Computed values

r²SCAN run on Na2 O12 P4 Sr1 (space group P4/nbm, tetragonal) finished: Fröhlich α (electrons) = 3.23, binding energy of the electron polaron = 176 meV, electron polaron mass = 1.0 m_e, Fröhlich coupling constant α for holes = 6.64, ⟨ħω_LO⟩ = 52 meV
r²SCAN+rVV10 run on hexagonal La(0001)/HfW₂(111) interface finished: interface separation energy = 3.74 J/m^2, shortest distance across the interface = 2.88 angstrom, work function of La minus that of HfW₂ = -1.78 eV
r²SCAN+rVV10 with HSE06 band edges run on C10H6N2O4 (space group P-1), N vacancy, site 2i at 0.42 0.03 0.19 finished: trap level Et − Ev (+/0) = 0.11 eV, trap depth Ec − Et (+/0) = 2.73 eV, trap level Et − Ev (0/-) = 2.35 eV, trap depth Ec − Et (0/-) = 0.48 eV
HSE06 run on kyanite-type Al₂GeO₅, antisite Ge on the Al sublattice (Ge(Al)), site 2i at 0.04 0.32 0.3 finished: trap level Et − Ev (+/-) = 5.09 eV, trap depth Ec − Et (+/-) = 0.95 eV